Computed values

ordered Hg₀.₅Zn₀.₅Te (I-42d) by DFT-PBEsol -> isotropic shear modulus μ (Hill approximation) 18.61 GPa, E_Hill 49.22 GPa, elastic modulus C11 61.77 GPa, elastic modulus C12 38.67 GPa, elastic modulus C13 38.42 GPa, elastic modulus C33 60.91 GPa
BeLa₃S₇Ti (P6₃) by DFT (r2SCAN) -> m*_DOS (electrons) 8.7 m0, effective density of states in the conduction band at 300 K 6.4e+20 cm⁻³, separation between the lowest conduction band and the next one of the same spin 0.00 eV, valence-band hole effective mass 1.7 m0, hole density-of-states effective mass 4.5 m0, effective density of states in the valence band at 300 K 2.4e+20 cm⁻³
MoTaW₄ (P2₁/m) by DFT (r2SCAN) -> calculated Eg (with SOC) 0.00 eV
BiCd₂Cs₂P (P4mm) by DFT-PBEsol -> volume 32.8 Å³ per atom